Simulation summary

| Formula | Symmetry | Functional | Hole effective mass along the a axis [m_0] | c-axis hole effective mass [m_0] | Hole mass along the b-axis [m_0] |
|---|---|---|---|---|---|
| orthorhombic Ti2CeLaO6 | Pmn2_1 | r²SCAN+U | 3.6 | 8.6 | 11 |